Computed values

Formula, Space group, Theory, Remark, Average chromium spin moment with its induced spin polarisation included [μ_B]
cubic Cr6RuSi, "Pm-3, No. 200", DFT (r2SCAN), "With all its spins parallel, the crystal lies 59 meV per spin above this order in r2SCAN, which is far less than in the model. So its spins don't follow the model, and none of these values can be relied on", 1.82